Simulation summary

At the hybrid DFT (HSE06) level, P on S's site next to W on Mo's site in 2H-MoS2 (space group P63/mmc) (remark: shallow levels aren't counted) shows an only stable charge of -1 e.